First-principles data

| Crystal | Space group | Method | Result |
|---|---|---|---|
| RbYS<sub>2</sub> | P6<sub>3</sub>/mmc, No. 194 | r2SCAN+rVV10 | cell volume V 215.4 Å³; number of formula units Z 2 |
| Cu2ZnGeS3Te | Aem2, #39 | DFT (PBEsol) | cell volume 641.7 Å³; number of formula units Z 4 |
| Zr<sub>2</sub>O | P-3m1, No. 164 | r2SCAN meta-GGA | cell volume 48.27 Å³; number of atoms in the cell 3 |
| RbBaP | F-43m, No. 216 | SCAN | unit-cell volume 472.3 Å³; number of formula units Z 4 |
| PtAu<sub>2</sub>CrO<sub>6</sub> | Pn-3, No. 201 | r2SCAN+U | unit cell volume 438.0 Å³; number of atoms in the cell 40 |
| Ga<sub>2</sub>AsSb | P-4m2, No. 115 | DFT (PBE) | unit-cell volume 87.25 Å³; number of atoms in the cell 4 |
| Ir3Rh3Pt | R-3 | MACE-MPA-0 (machine-learned potential) | conventional cell volume (hexagonal axes) 604.5 Å³; number of atoms in the cell 42; volume per atom 14.39 Å³ |
| Mg<sub>4</sub>Mn<sub>6</sub>O<sub>13</sub> | I-43m, No. 217 | PBE+U | volume of the conventional unit cell (Z = 2) 664.2 Å³ |
| LaNi<sub>2</sub>SbN | Cmcm, No. 63 | BLYP | volume of the conventional unit cell 356.0 Å³; number of formula units Z 4 |
| Ca2TiTcO6 | P21/c | r2SCAN meta-GGA | unit cell volume (20 atoms) 227.8 Å³ |
| CaLa2Co6 | I41/amd | DFT (PBE) | volume of the conventional unit cell (Z = 4) 582.5 Å³; volume per atom 16.18 Å³ |
| Re<sub>2</sub>N<sub>3</sub> | Cmcm, No. 63 | r2SCAN meta-GGA | unit cell volume 214.2 Å³; number of formula units Z 4; volume per atom 10.71 Å³ |
| LiHgCdF6 | P312 | r2SCAN meta-GGA | conventional cell volume 120.4 Å³; number of formula units Z 1 |
| WTi3C4 | I4/mmm | DFT (PBEsol) | cell volume V 158.4 Å³; number of formula units Z 2; volume per atom 9.901 Å³ |
| Ga<sub>2</sub>AlB<sub>2</sub>P<sub>5</sub> | Cm, No. 8 | r2SCAN meta-GGA | volume of the conventional unit cell 330.1 Å³; number of formula units Z 2; volume per atom 16.51 Å³ |
| Mg<sub>3</sub>Hg<sub>2</sub>Be<sub>5</sub>F<sub>20</sub> | I4<sub>1</sub>/a, No. 88 | r2SCAN meta-GGA | unit cell volume 1192 Å³; number of atoms in the cell 120; volume per atom 9.930 Å³ |
| Cd<sub>3</sub>Mg<sub>3</sub>S<sub>5</sub>Se | P3m1, No. 156 | PET-OMat-S (machine-learned potential) | cell volume V 302.8 Å³; number of atoms in the cell 12; volume per atom 25.23 Å³ |
| CdHgTe2 | P3m1 | rev-vdW-DF2 | conventional cell volume (4 atoms) 147.0 Å³ |
| Ni<sub>3</sub>Fe | P6<sub>3</sub>/mmc, No. 194 | r2SCAN meta-GGA | unit-cell volume (8 atoms) 86.68 Å³ |
| Sr3ONF | Imm2 | HSE06 hybrid DFT | volume of the unit cell (Z = 2) 218.8 Å³; volume per atom 18.23 Å³ |
| Nowotny–Juza LiZnN | - | MACE-MPA-0 (machine-learned potential) | cell volume (12 atoms) 118.1 Å³ |
| MgPd6Tl | I4mm | r2SCAN meta-GGA | conventional cell volume 253.9 Å³; number of atoms in the cell 16; volume per atom 15.87 Å³ |
| V4Cr2Si3C3 | C2/c | r2SCAN meta-GGA | unit cell volume 526.6 Å³; number of atoms in the cell 48 |
| LaGaO<sub>3</sub> | Pm-3m, No. 221 | r2SCAN meta-GGA | conventional cell volume 58.53 Å³; number of atoms in the cell 5 |